{"compound": "HfZrTi2Ni4Si4", "space_group": "Cm, No. 8", "method": "optPBE-vdW", "unit cell volume [Å³]": 358.6, "number of atoms in the cell": 24}
{"compound": "ψ-Au3In2", "method": "HSE06", "unit cell volume [Å³]": 105.9, "number of atoms in the cell": 5}
{"compound": "Cu2Mn2O5", "space_group": "C2/m, No. 12", "method": "r2SCAN", "unit cell volume (36 atoms) [Å³]": 483.5}
{"compound": "Ir3In2Al", "space_group": "P4/mmm, No. 123", "method": "PET-OMAD-S (machine-learned potential)", "unit cell volume [Å³]": 93.20, "number of atoms in the cell": 6}